First-principles data

We ran r2SCAN on SrPt2CuGa [I-4m2] and found that its distance to the convex hull is 81 meV per atom, its E_coh per atom is 4.65 eV atom⁻¹, its electronic density of states at the Fermi level N(E_F) is 0.40 per eV per atom, its Sommerfeld constant without mass enhancement is 4.75 mJ/(mol K²), its calculated density is 10.48 g/cm³ and its spin-orbit-corrected formation energy per atom is -0.649 eV atom⁻¹.

We ran r2SCAN on Pt2AuSn6 [P-31m] and found that its distance to the convex hull is 61 meV per atom, its E_coh per atom is 4.08 eV atom⁻¹, its electronic density of states at the Fermi level N(E_F) is 0.43 per eV per atom, its Sommerfeld constant without mass enhancement is 9.00 mJ/(mol K²), its calculated density is 9.59 g/cm³ and its spin-orbit-corrected formation energy per atom is -0.258 eV atom⁻¹.

When Pd7Te [Fm-3m, cubic] is calculated with r2SCAN, the distance to the convex hull is 40 meV per atom, the E_coh per atom is 3.99 eV atom⁻¹, the electronic density of states at the Fermi level N(E_F) is 1.29 per eV per atom, the Sommerfeld constant without mass enhancement is 24.32 mJ/(mol K²), the calculated density is 11.56 g/cm³ and the spin-orbit-corrected formation energy per atom is -0.112 eV atom⁻¹.

When Fe4Pt15Cu [P4/mmm, tetragonal] is calculated with r2SCAN, the distance to the convex hull is 3 meV per atom, the E_coh per atom is 5.65 eV atom⁻¹, the electronic density of states at the Fermi level N(E_F) is 0.78 per eV per atom, the Sommerfeld constant without mass enhancement is 37.0 mJ/(mol K²), the calculated density is 18.26 g/cm³ and the spin-orbit-corrected formation energy per atom is -0.247 eV atom⁻¹.

When Ti4ZnSnC2 [P-6m2, hexagonal] is calculated with r2SCAN, the distance to the convex hull is 35 meV per atom, the E_coh per atom is 5.55 eV atom⁻¹, the electronic density of states at the Fermi level N(E_F) is 0.32 per eV per atom, the Sommerfeld constant without mass enhancement is 6.08 mJ/(mol K²), the calculated density is 5.80 g/cm³ and the spin-orbit-corrected formation energy per atom is -0.710 eV atom⁻¹.

We ran r2SCAN on Sr2Au4InSn3 [P-4m2, tetragonal] and found that its distance to the convex hull is 0.0 meV per atom, its E_coh per atom is 3.55 eV atom⁻¹, its electronic density of states at the Fermi level N(E_F) is 0.38 per eV per atom, its Sommerfeld constant without mass enhancement is 9.1 mJ/(mol K²), its calculated density is 9.53 g/cm³ and its spin-orbit-corrected formation energy per atom is -0.619 eV atom⁻¹.

When Ir2MoGa [P4/mmm] is calculated with r2SCAN, the distance to the convex hull is 5 meV per atom, the E_coh per atom is 6.09 eV atom⁻¹, the electronic density of states at the Fermi level N(E_F) is 0.35 per eV per atom, the Sommerfeld constant without mass enhancement is 3.28 mJ/(mol K²), the calculated density is 15.99 g/cm³ and the spin-orbit-corrected formation energy per atom is -0.393 eV atom⁻¹.

When NbCo2Pd [P4/mmm, tetragonal] is calculated with r2SCAN, the distance to the convex hull is 117 meV per atom, the E_coh per atom is 5.07 eV atom⁻¹, the electronic density of states at the Fermi level N(E_F) is 0.30 per eV per atom, the Sommerfeld constant without mass enhancement is 2.80 mJ/(mol K²) and the calculated density is 10.09 g/cm³.

When ordered Ba0.375Sr0.125Ca0.5 [I4/mmm, tetragonal] is calculated with r2SCAN, the distance to the convex hull is 51 meV per atom, the E_coh per atom is 1.99 eV atom⁻¹, the electronic density of states at the Fermi level N(E_F) is 1.36 per eV per atom, the Sommerfeld constant without mass enhancement is 3.21 mJ/(mol K²) and the calculated density is 2.58 g/cm³.

When Ba(BF4)3 [P63/m, hexagonal] is calculated with r2SCAN, the distance to the convex hull is 65 meV per atom, the E_coh per atom is 5.04 eV atom⁻¹, the electronic density of states at the Fermi level N(E_F) is 0.73 per eV per atom, the Sommerfeld constant without mass enhancement is 27.7 mJ/(mol K²) and the calculated density is 2.69 g/cm³.

We ran r2SCAN on Nb3CAs [Cmcm] and found that its distance to the convex hull is 7 meV per atom, its E_coh per atom is 6.63 eV atom⁻¹, its electronic density of states at the Fermi level N(E_F) is 0.44 per eV per atom, its Sommerfeld constant without mass enhancement is 5.25 mJ/(mol K²) and its calculated density is 8.18 g/cm³.

When MoAl3 [C2/m, monoclinic] is calculated with r2SCAN, the distance to the convex hull is 0.0 meV per atom, the E_coh per atom is 4.46 eV atom⁻¹, the electronic density of states at the Fermi level N(E_F) is 0.02 per eV per atom, the Sommerfeld constant without mass enhancement is 0.24 mJ/(mol K²) and the calculated density is 4.91 g/cm³.

When Sc2GaS [Cmcm] is calculated with r2SCAN, the distance to the convex hull is 0.0 meV per atom, the E_coh per atom is 4.89 eV atom⁻¹, the electronic density of states at the Fermi level N(E_F) is 0.43 per eV per atom, the Sommerfeld constant without mass enhancement is 4.04 mJ/(mol K²) and the calculated density is 4.25 g/cm³.

When Au2In2Ga [P21/m, monoclinic] is calculated with r2SCAN, the distance to the convex hull is 79 meV per atom, the E_coh per atom is 3.10 eV atom⁻¹, the electronic density of states at the Fermi level N(E_F) is 0.36 per eV per atom, the Sommerfeld constant without mass enhancement is 4.25 mJ/(mol K²), the calculated density is 10.07 g/cm³ and the spin-orbit-corrected formation energy per atom is -0.219 eV atom⁻¹.

We ran r2SCAN on MoPt9Cu2 [P4/mmm, tetragonal] and found that its distance to the convex hull is 30 meV per atom, its E_coh per atom is 5.57 eV atom⁻¹, its electronic density of states at the Fermi level N(E_F) is 0.97 per eV per atom, its Sommerfeld constant without mass enhancement is 27.4 mJ/(mol K²), its calculated density is 18.66 g/cm³ and its spin-orbit-corrected formation energy per atom is -0.179 eV atom⁻¹.

We ran r2SCAN on FeNiCu [Imm2] and found that its distance to the convex hull is 69 meV per atom, its E_coh per atom is 4.40 eV atom⁻¹, its electronic density of states at the Fermi level N(E_F) is 0.48 per eV per atom, its Sommerfeld constant without mass enhancement is 3.42 mJ/(mol K²) and its calculated density is 8.74 g/cm³.

When Sc2VRu5Si2 [P4/mbm, tetragonal] is calculated with r2SCAN, the distance to the convex hull is 0.0 meV per atom, the E_coh per atom is 6.06 eV atom⁻¹, the electronic density of states at the Fermi level N(E_F) is 0.45 per eV per atom, the Sommerfeld constant without mass enhancement is 10.6 mJ/(mol K²) and the calculated density is 7.94 g/cm³.

When Lu2CTe [P63/mmc, hexagonal] is calculated with r2SCAN, the distance to the convex hull is 0.0 meV per atom, the E_coh per atom is 5.70 eV atom⁻¹, the electronic density of states at the Fermi level N(E_F) is 0.12 per eV per atom, the Sommerfeld constant without mass enhancement is 1.12 mJ/(mol K²), the calculated density is 9.88 g/cm³ and the spin-orbit-corrected formation energy per atom is -1.055 eV atom⁻¹.

When Ti2RhPd9 [P4/mmm, tetragonal] is calculated with r2SCAN, the distance to the convex hull is 73 meV per atom, the E_coh per atom is 4.72 eV atom⁻¹, the electronic density of states at the Fermi level N(E_F) is 0.56 per eV per atom, the Sommerfeld constant without mass enhancement is 15.8 mJ/(mol K²) and the calculated density is 10.83 g/cm³.

When Mn6CoRu5 [Immm, orthorhombic] is calculated with r2SCAN, the distance to the convex hull is 33 meV per atom, the E_coh per atom is 4.74 eV atom⁻¹, the electronic density of states at the Fermi level N(E_F) is 0.58 per eV per atom, the Sommerfeld constant without mass enhancement is 16.3 mJ/(mol K²) and the calculated density is 9.40 g/cm³.

We ran r2SCAN on Pa5S6 [C2/m, monoclinic] and found that its distance to the convex hull is 9 meV per atom, its E_coh per atom is 6.31 eV atom⁻¹, its electronic density of states at the Fermi level N(E_F) is 1.05 per eV per atom, its Sommerfeld constant without mass enhancement is 27.1 mJ/(mol K²), its calculated density is 9.13 g/cm³ and its spin-orbit-corrected formation energy per atom is -1.823 eV atom⁻¹.

When YFeIrSi2 [I-4m2, tetragonal] is calculated with r2SCAN, the distance to the convex hull is 11 meV per atom, the E_coh per atom is 5.92 eV atom⁻¹, the electronic density of states at the Fermi level N(E_F) is 0.47 per eV per atom, the Sommerfeld constant without mass enhancement is 5.50 mJ/(mol K²), the calculated density is 8.27 g/cm³ and the spin-orbit-corrected formation energy per atom is -0.860 eV atom⁻¹.

When Y2Co5Zn5 [Pmmm, orthorhombic] is calculated with r2SCAN, the distance to the convex hull is 74 meV per atom, the E_coh per atom is 3.44 eV atom⁻¹, the electronic density of states at the Fermi level N(E_F) is 0.51 per eV per atom, the Sommerfeld constant without mass enhancement is 14.5 mJ/(mol K²) and the calculated density is 7.37 g/cm³.

We ran r2SCAN on LaAg2Ga [Amm2, orthorhombic] and found that its distance to the convex hull is 68 meV per atom, its E_coh per atom is 3.51 eV atom⁻¹, its electronic density of states at the Fermi level N(E_F) is 0.51 per eV per atom, its Sommerfeld constant without mass enhancement is 4.80 mJ/(mol K²) and its calculated density is 8.03 g/cm³.

When NbRuPd2 [P4/mmm, tetragonal] is calculated with r2SCAN, the distance to the convex hull is 63 meV per atom, the E_coh per atom is 5.53 eV atom⁻¹, the electronic density of states at the Fermi level N(E_F) is 0.83 per eV per atom, the Sommerfeld constant without mass enhancement is 7.80 mJ/(mol K²) and the calculated density is 11.3 g/cm³.

When Sc2HfNi4Si4 [Immm, orthorhombic] is calculated with r2SCAN, the distance to the convex hull is 15 meV per atom, the E_coh per atom is 5.55 eV atom⁻¹, the electronic density of states at the Fermi level N(E_F) is 0.59 per eV per atom, the Sommerfeld constant without mass enhancement is 15.2 mJ/(mol K²), the calculated density is 6.67 g/cm³ and the spin-orbit-corrected formation energy per atom is -0.853 eV atom⁻¹.

When Sr2AgAu3Zn4 [P-4m2, tetragonal] is calculated with r2SCAN, the distance to the convex hull is 4 meV per atom, the E_coh per atom is 2.74 eV atom⁻¹, the electronic density of states at the Fermi level N(E_F) is 0.41 per eV per atom, the Sommerfeld constant without mass enhancement is 9.7 mJ/(mol K²), the calculated density is 8.86 g/cm³ and the spin-orbit-corrected formation energy per atom is -0.492 eV atom⁻¹.

When Ca2N [Fd-3m, cubic] is calculated with r2SCAN, the distance to the convex hull is 17 meV per atom, the E_coh per atom is 3.87 eV atom⁻¹, the electronic density of states at the Fermi level N(E_F) is 0.06 per eV per atom, the Sommerfeld constant without mass enhancement is 0.42 mJ/(mol K²) and the calculated density is 2.26 g/cm³.

We ran r2SCAN on Rh2MnGa [P4/mmm, tetragonal] and found that its distance to the convex hull is 24 meV per atom, its E_coh per atom is 4.89 eV atom⁻¹, its electronic density of states at the Fermi level N(E_F) is 0.38 per eV per atom, its Sommerfeld constant without mass enhancement is 3.60 mJ/(mol K²) and its calculated density is 10.01 g/cm³.

We ran r2SCAN on Sc2TiAl3 [P63/mmc, hexagonal] and found that its distance to the convex hull is 42 meV per atom, its E_coh per atom is 4.34 eV atom⁻¹, its electronic density of states at the Fermi level N(E_F) is 0.75 per eV per atom, its Sommerfeld constant without mass enhancement is 10.68 mJ/(mol K²) and its calculated density is 3.21 g/cm³.

When Sc5ZrIn4 [P4/mmm, tetragonal] is calculated with r2SCAN, the distance to the convex hull is 49 meV per atom, the E_coh per atom is 3.99 eV atom⁻¹, the electronic density of states at the Fermi level N(E_F) is 0.62 per eV per atom, the Sommerfeld constant without mass enhancement is 14.7 mJ/(mol K²) and the calculated density is 5.69 g/cm³.

We ran r2SCAN on ErMg2 [P63/mmc, hexagonal] and found that its distance to the convex hull is 0.0 meV per atom, its electronic density of states at the Fermi level N(E_F) is 0.84 per eV per atom, its Sommerfeld constant without mass enhancement is 5.97 mJ/(mol K²) and its calculated density is 4.72 g/cm³.